DFT results

YCoIn5 (P4/mmm)
functional: DFT-r2SCAN
cell volume V (Z = 1): 154.3 Å³

ordered Ga0.5Al0.5As (Pmn21)
functional: GFN1-xTB (tight binding)
unit cell volume: 182.5 Å³
number of atoms in the cell: 8

Cd3SbI3 (Pm-3m)
functional: DFT-HSE06
volume of the unit cell: 227.7 Å³
number of formula units Z: 1

Si5Sn (I-4m2)
functional: DFT-r2SCAN
unit cell volume: 267.0 Å³
number of formula units Z: 2

SrAg2Al5 (Immm)
functional: DFT-r2SCAN
volume of the conventional unit cell: 317.3 Å³
number of atoms in the cell: 16

L12 TaIr3 (Pm-3m)
functional: DFT-PBEsol
volume of the unit cell (4 atoms): 58.66 Å³

MgSiO3 (magnesium metasilicate) (Ibam)
functional: r²SCAN+D3(BJ)-ATM
unit cell volume: 555.1 Å³
number of atoms in the cell: 40

In2AsSb (P-4m2)
functional: DFT-PBE
unit cell volume (4 atoms): 130.7 Å³

Rh4Cu2In2BC (I4/mmm)
functional: DFT-PBEsol
cell volume V (Z = 2): 263.7 Å³

Eu5CuSb3 (P63/mcm)
functional: PBE+U
cell volume: 581.0 Å³
number of atoms in the cell: 18

NaGaTe2 (C2/c)
functional: DFT-r2SCAN
cell volume: 489.8 Å³
number of atoms in the cell: 16

Se (selenium) (P3121)
functional: r²SCAN+D3(BJ)
remark: doubtful: it relaxed to a cell whose proportions differ from the given one's by over 8%
unit-cell volume: 80.75 Å³
number of atoms in the cell: 3

Ca3AsClBr2 (P4/mmm)
functional: SevenNet-0+D3(BJ) (machine-learned potential)
unit cell volume: 197.1 Å³
number of formula units Z: 1

InGaScAlO6 (Cm)
functional: DFT-PBEsol
unit cell volume: 225.7 Å³
number of formula units Z: 2
volume per atom: 11.29 Å³

NaScW2O8 (I-4)
functional: MS-B86bl
cell volume V: 293.1 Å³
number of atoms in the cell: 24

Mg3Ni2In2 (R-3m)
functional: DFT-HSE06
unit cell volume (hexagonal axes): 369.1 Å³
number of formula units Z: 3
volume per atom: 17.58 Å³

Rb2KTeF (P4/mmm)
functional: DFT-r2SCAN
cell volume V (Z = 1): 161.3 Å³

SrRhIrSn2 (P4/nmm)
functional: DFT-r2SCAN
unit cell volume (10 atoms): 222.5 Å³
volume per atom: 22.25 Å³

SrC2 (C2/m)
functional: r²SCAN+rVV10
volume of the unit cell: 112.9 Å³
number of formula units Z: 2

LiNaTa2O6 (R3)
functional: SevenNet-l3i5 (machine-learned potential)
volume of the unit cell (hexagonal axes): 351.1 Å³
number of atoms in the cell: 30
volume per atom: 11.70 Å³

Tl3GaO4Cl4 (Fmm2)
functional: HSE06+D3(BJ)
unit cell volume (Z = 4): 921.0 Å³

La2Pt3GaSi4 (P-4m2)
functional: DFT-r2SCAN
unit cell volume (Z = 1): 184.0 Å³
volume per atom: 18.40 Å³

SrB2C2 (I4/mcm)
functional: DFT-r2SCAN
unit cell volume: 237.1 Å³
number of atoms in the cell: 20

TaMoAu2 (Pmmm)
functional: MACE-MPA-0 (machine-learned potential)
cell volume V: 67.93 Å³
number of atoms in the cell: 4
volume per atom: 16.98 Å³